PBE gives Ni4N (space group Pm-3m) a conventional cell volume (5 atoms) of 51.90 Å³.

r2SCAN predicts that Mg2InN (space group P6_3/mmc) has a volume of the conventional unit cell of 135.8 Å³, a number of atoms in the cell of 8 and a volume per atom of 16.98 Å³.

N12 gives MgPb3SnSe5 (space group R3m) a conventional cell volume (hexagonal axes) of 801.5 Å³ and a number of atoms in the cell of 30.

r2SCAN predicts that In4BiSb3 (space group P-43m) has a conventional cell volume (Z = 1) of 288.4 Å³.

r2SCAN predicts that ZrTiCu (space group P4/nmm) has a volume of the conventional unit cell of 102.9 Å³ and a number of formula units Z of 2.

r²SCAN+D4 predicts that sodium peroxide (space group P6_3/mmc) has a conventional cell volume (8 atoms) of 96.82 Å³.

r²SCAN+rVV10 predicts that FrCaPS4 (space group P2_1/m) has a unit cell volume (Z = 2) of 382.1 Å³.

r²SCAN+rVV10 predicts that (C6H16O3N2)Cl2·H2O (space group P1) has a unit-cell volume of 281.6 Å³ and a number of atoms in the cell of 32.

optB88-vdW predicts that Sn3S2Se2Te2 (space group P3m1) has a unit-cell volume (Z = 1) of 254.7 Å³ and a volume per atom of 28.30 Å³.

PBE predicts that Li2FeSbO6 (space group R3) has a conventional cell volume (hexagonal axes, 30 atoms) of 292.2 Å³.

r2SCAN gives AgCdAlTe3 (space group C222) a unit cell volume (Z = 4) of 771.1 Å³.

PBEsol predicts that Al3Ta3N8 (space group Pm) has a cell volume (Z = 1) of 184.8 Å³ and a volume per atom of 13.20 Å³.